Simulation summary

When Zr2MoAu in Fm-3m is calculated with MACE-MPA-0 (machine-learned potential), the shear modulus (VRH average) is 52.68 GPa, the polycrystalline Young's modulus (Hill) is 143.0 GPa, the C11 is 210.8 GPa, the C12 is 145.7 GPa, the C44 is 72.81 GPa and the ν (Hill average) is 0.358. When MnZn3Te4 in P-42m is calculated with r²SCAN, the maximum atom-resolved spin moment is 4.477 Bohr magnetons.